Compound  Space group  System  Functional  Remark  Result
La2TiAlSe6  Fm-3m, no. 225  -  PET-OMat-S (machine-learned potential)  -  lowest optical phonon at the zone centre (negative if imaginary) -104.9 cm⁻¹
Ga2SiTe  I-42d  at 600 K  r2SCAN+rVV10  -  median free path (heat carriers) 74 nm; median speed (heat carriers) 2.2 km/s; median lifetime (heat carriers) 29 ps
Sr2Co12P7  P-6  -  r²SCAN  -  mean Bader basin volume (Sr) 14.5 Å³; mean Bader basin volume (Co) 10.7 Å³; mean Bader basin volume (P) 14.5 Å³
Ba3MgRuIrO9  P-3m1  -  r²SCAN  -  volume 13.7 Å³/atom
Tl3NpPu2Te6  C2/m, no. 12  -  r2SCAN+rVV10 shifted to the HSE06 gap  -  refractive index at long wavelengths 2.95; electronic permittivity 8.68; refractive index at 589 nm 3.16; birefringence at long wavelengths 0.137; birefringence at 589 nm 0.251; onset of direct absorption at 1 per μm 1.57 eV
WPt3  I4/mmm, no. 139  -  rMS-RPBEl  -  volume 15.0 Å³/atom
Zr6C  P-31m, no. 162  -  HSE  -  volume 21.2 Å³/atom
PtCuGa4  P4/mmm  -  r²SCAN  -  density 8.90 g/cm³; energy above competing phases -1 meV/atom; cohesive energy 3.85 eV/atom; states at Fermi level 0.33 per eV per atom
K5(CN2)2Br  I4/mmm, no. 139  -  r2SCAN+rVV10  -  shear modulus 19 GPa; Young's modulus 48 GPa
Al6NP4As  P3m1, no. 156  -  GGA-PBEsol  -  elastic constant C33 189.2 GPa; elastic constant C44 38.23 GPa; Poisson's ratio (Hill average) 0.320; Vickers hardness (empirical estimate) 5.596 GPa; longitudinal speed of sound in a polycrystal 7.172 km/s; transverse speed of sound in a polycrystal 3.693 km/s
ordered ScGa0.75Al0.25  Pmm2, no. 25  -  r²SCAN  -  mean Bader charge (Sc) 1.48 e; mean Bader charge (Ga) -1.74 e; mean Bader charge (Al) -0.71 e
Ba2CuAu2  C2/m, no. 12  -  r²SCAN  metallic, and in good metals electrons carry most of the heat  bulk over shear modulus 2.40; longitudinal sound speed 2.70 km/s; transverse sound speed 1.40 km/s; mean sound speed 1.57 km/s; Debye temperature 151 K; minimum lattice thermal conductivity 0.32 W/(m K)
Sr2Zn3SnGe4  P-4m2, no. 115  neutral antisite germanium on the zinc sublattice (GeZn) (5-fold site), pure-element reservoirs, 30-atom supercell  DFT-LDA  doubtful: it includes the strain energy of another functional's geometry  formation energy 0.47 eV
Ta3VMn2  P4/mmm, no. 123  -  r²SCAN  -  states at the Fermi level per eV per atom of its element (Ta 5d) 0.29; states at the Fermi level per eV per atom of its element (V 3d) 0.99; states at the Fermi level per eV per atom of its element (Mn 3d) 0.34
W2C(010) (Pbcn)/TiAl3(101) (I4/mmm)  -  -  r2SCAN+rVV10  -  work of separation 4.87 J/m²; shortest distance across 1.96 Å; contact potential 0.236 eV
InAlP2  I-42d  -  r²SCAN  -  volume 22.9 Å³/atom
ZnC2O4N4H6  Pc, no. 7  -  r2SCAN+rVV10  -  formation energy -0.69 eV/atom
Y2GeS5  P2_1/c, no. 14  -  r²SCAN  -  energy above hull 45 meV/atom; cohesive energy 4.97 eV/atom; density 3.96 g/cm³
alpha-Cs3Sb2Cl9  P-3m1  -  r2SCAN+rVV10  -  band centre from the valence band top (filled shells, Cl 3p) -2.99 eV
TlCuCd2Sb2S6  I-42m  -  HSE  -  calculated band gap 2.18 eV
Ba3BPS7  Pnma, no. 62  -  r2SCAN+rVV10  -  electron effective mass 0.94 m_e
Ca2NiSn3  Cm, no. 8  -  r²SCAN  -  states at the Fermi level 0.58 per eV per atom
Ta2N  P-31m  dilute Ru solute  r²SCAN  it replaces Ta  heat of solution at saturation 2.33 eV; change of volume -2.2 Å³ per solute atom
MgScIr4  F-43m  -0.5% uniaxial strain along [111]  HSE  -  volume 16.3 Å³/atom